[r2SCAN+rVV10] Y5Te3 [No. 193]: E above hull = 95 meV/atom, cohesive energy per atom = 4.76 eV atom⁻¹, DOS(EF) = 0.51 per eV per atom, γ_bare = 9.68 mJ/(mol K²), mass per unit volume = 6.38 g/cm³, heat of formation with spin-orbit effects included = -1.100 eV atom⁻¹
[r²SCAN] VFeSi2 [No. 71]: E above hull = 35 meV/atom, cohesive energy per atom = 5.05 eV atom⁻¹, DOS(EF) = 0.45 per eV per atom, γ_bare = 4.20 mJ/(mol K²), mass per unit volume = 5.62 g/cm³
[r²SCAN] Ca2Pt4Ga3Ge [P-4m2]: E above hull = 12 meV/atom, cohesive energy per atom = 4.85 eV atom⁻¹, DOS(EF) = 0.45 per eV per atom, γ_bare = 10.6 mJ/(mol K²), mass per unit volume = 10.2 g/cm³, heat of formation with spin-orbit effects included = -0.896 eV atom⁻¹
[r²SCAN] TiSbS2 [No. 15]: E above hull = 89 meV/atom, cohesive energy per atom = 4.32 eV atom⁻¹, DOS(EF) = 0.51 per eV per atom, γ_bare = 4.76 mJ/(mol K²), mass per unit volume = 4.61 g/cm³, heat of formation with spin-orbit effects included = -1.034 eV atom⁻¹
[r²SCAN] Zr2As3Se [No. 99]: E above hull = 37 meV/atom, cohesive energy per atom = 4.83 eV atom⁻¹, DOS(EF) = 0.20 per eV per atom, γ_bare = 2.88 mJ/(mol K²), mass per unit volume = 6.90 g/cm³
[r2SCAN+rVV10] CoPtS4 [No. 10]: E above hull = 69 meV/atom, cohesive energy per atom = 4.31 eV atom⁻¹, DOS(EF) = 0.24 per eV per atom, γ_bare = 3.42 mJ/(mol K²), mass per unit volume = 6.48 g/cm³, heat of formation with spin-orbit effects included = -0.406 eV atom⁻¹
[r²SCAN] VNi4Pt [P21/m]: E above hull = 54 meV/atom, cohesive energy per atom = 5.03 eV atom⁻¹, DOS(EF) = 0.92 per eV per atom, γ_bare = 13.08 mJ/(mol K²), mass per unit volume = 11.43 g/cm³, heat of formation with spin-orbit effects included = -0.200 eV atom⁻¹
[r²SCAN] LaZn12 [No. 139]: E above hull = 41 meV/atom, cohesive energy per atom = 1.88 eV atom⁻¹, DOS(EF) = 0.21 per eV per atom, γ_bare = 6.5 mJ/(mol K²), mass per unit volume = 7.50 g/cm³
[r²SCAN] palladium monoselenide (PdSe) [No. 194]: E above hull = 90 meV/atom, cohesive energy per atom = 3.61 eV atom⁻¹, DOS(EF) = 0.46 per eV per atom, γ_bare = 2.20 mJ/(mol K²), mass per unit volume = 8.37 g/cm³; vs expt.: PdSe (P42/m): density = 7.8 g/cm³
[r2SCAN+rVV10] BaSn2Bi [Cm]: E above hull = 33 meV/atom, cohesive energy per atom = 3.47 eV atom⁻¹, DOS(EF) = 0.45 per eV per atom, γ_bare = 4.24 mJ/(mol K²), mass per unit volume = 7.47 g/cm³, heat of formation with spin-orbit effects included = -0.549 eV atom⁻¹
[r²SCAN] Y4NiAl [P21/m]: E above hull = 80 meV/atom, cohesive energy per atom = 4.36 eV atom⁻¹, DOS(EF) = 0.80 per eV per atom, γ_bare = 11.34 mJ/(mol K²), mass per unit volume = 4.78 g/cm³
[r²SCAN] La6Ir3In [P21/m]: E above hull = 15 meV/atom, cohesive energy per atom = 5.44 eV atom⁻¹, DOS(EF) = 0.62 per eV per atom, γ_bare = 14.7 mJ/(mol K²), mass per unit volume = 8.18 g/cm³, heat of formation with spin-orbit effects included = -0.681 eV atom⁻¹
[r²SCAN] Ca2ZrIr4Ga3 [P-4m2]: E above hull = 59 meV/atom, cohesive energy per atom = 5.39 eV atom⁻¹, DOS(EF) = 0.55 per eV per atom, γ_bare = 12.9 mJ/(mol K²), mass per unit volume = 10.03 g/cm³, heat of formation with spin-orbit effects included = -0.684 eV atom⁻¹
[r2SCAN+rVV10] Y2BiP [No. 166]: E above hull = 48 meV/atom, cohesive energy per atom = 5.16 eV atom⁻¹, DOS(EF) = 0.16 per eV per atom, γ_bare = 1.48 mJ/(mol K²), mass per unit volume = 6.53 g/cm³, heat of formation with spin-orbit effects included = -1.464 eV atom⁻¹
[r²SCAN] La2RuRhB2N2 [P-4m2]: E above hull = 15 meV/atom, cohesive energy per atom = 6.32 eV atom⁻¹, DOS(EF) = 0.29 per eV per atom, γ_bare = 5.52 mJ/(mol K²), mass per unit volume = 7.86 g/cm³
[r²SCAN] Y2CuSb [No. 38]: E above hull = 53 meV/atom, cohesive energy per atom = 4.44 eV atom⁻¹, DOS(EF) = 0.47 per eV per atom, γ_bare = 4.44 mJ/(mol K²), mass per unit volume = 6.13 g/cm³, heat of formation with spin-orbit effects included = -0.767 eV atom⁻¹